GaV$_2$C MAX phase by BLYP (remark: doubtful: it includes the strain energy of another functional's geometry) → energy relative to the R3m structure -17.94 meV/atom